* TaPd₅ (P2/m): PET-MAD-S 1.6 (machine-learned potential) cell volume V 91.55 Å³, number of atoms in the cell 6
* SrPdH₄ (Immm): PET-OMAD-S (machine-learned potential) cell volume V 141.4 Å³, number of formula units Z 2
* ScZr₂AgCu₂Al₃ (Amm2): AM05 cell volume V (18 atoms) 305.3 Å³, volume per atom 16.96 Å³
* Mg₂TlAl₂ (P2/m): PBEsol cell volume V (Z = 1) 103.3 Å³
* NaW₃O₈ (Amm2): r2SCAN cell volume V 293.5 Å³, number of formula units Z 2
* Li₃Mn₂TiSe₆ (C2/m): r2SCAN cell volume V (24 atoms) 462.0 Å³
* Nb3S (Pm-3n): MS-B86bl cell volume V (Z = 2) 128.1 Å³
* In₃AlF₆ (Fmmm): r2SCAN cell volume V 682.8 Å³, number of formula units Z 4
* Cs4(CN)Cl3 (Aem2): r2SCAN cell volume V 1163 Å³, number of atoms in the cell 36
* Sr₁₅Fe₂Ti₈O₃₅ (C2/c): r2SCAN cell volume V 3077 Å³, number of formula units Z 4
* zirconium disulfide (Pmmn): PBEsol cell volume V 107.8 Å³, number of atoms in the cell 6, volume per atom 17.97 Å³
* Ga2CO (R3m): PBEsol cell volume V (hexagonal axes, Z = 3) 148.0 Å³
* BaPbSO₆ (F4̄3m): MACE-MPA-0 (machine-learned potential) cell volume V (36 atoms) 603.5 Å³
* Zr5Te2S2 (C2/m): PBEsol cell volume V 391.2 Å³, number of atoms in the cell 18
* InSbTe₂S (Cm): rVV10 cell volume V (Z = 4) 617.5 Å³
* Sr₂Co₂GeSi (P4mm): r2SCAN cell volume V 140.1 Å³, number of atoms in the cell 6, volume per atom 23.36 Å³
* In₃N₂As (Cm): HSE06 cell volume V (12 atoms) 227.2 Å³
* AgRh2Se4 (Fd-3m): r2SCAN+rVV10 cell volume V 1168 Å³, number of formula units Z 8, volume per atom 20.85 Å³
* Zr₃Ru₂CuIn₃ (P6̄2m): r2SCAN cell volume V 167.3 Å³, number of atoms in the cell 9
* Y₁₀Ge₃Sb₃ (P6̄2m): r2SCAN cell volume V 423.4 Å³, number of atoms in the cell 16, volume per atom 26.46 Å³
* Y₃Si₂C₂ (Cmmm): r2SCAN+rVV10 cell volume V (Z = 2) 260.4 Å³, volume per atom 18.60 Å³
* Ge₃P₄ (P4̄3m): r2SCAN+D3(BJ) cell volume V (Z = 1) 140.2 Å³, volume per atom 20.03 Å³
* Ba₃SrCa₂S₆ (Cm): PBEsol cell volume V (24 atoms) 662.3 Å³
* SrO (P63/mmc): r2SCAN cell volume V 68.07 Å³, number of atoms in the cell 4
* GeScSbSe4 (I-4m2): PBE cell volume V 354.7 Å³, number of atoms in the cell 14, volume per atom 25.34 Å³
* Sr₃SnTeS₇ (R3c): r2SCANh cell volume V (hexagonal axes, Z = 6) 2292 Å³
* BaPdSe₃ (P6₃/mmc): N12 cell volume V 250.9 Å³, number of atoms in the cell 10
* U₂GeN₂ (I4/mmm): PBE cell volume V (10 atoms) 168.0 Å³
* Ca₂Zn₃La (P4/mmm): r2SCAN cell volume V (6 atoms) 150.4 Å³
* AtBr₂Cl (Cmc2₁): rVV10 cell volume V 536.9 Å³, number of formula units Z 4, volume per atom 33.56 Å³
* L12 MnPt₃: HSE06 cell volume V 60.15 Å³, number of formula units Z 1
* RbSrAlF6 (Imma): r2SCAN cell volume V 568.1 Å³, number of atoms in the cell 36